Computed values

crystal	space group	functional	computed electronic band gap E_g with SOC included [eV]
Au7Ga2	P-62m	r²SCAN	0.00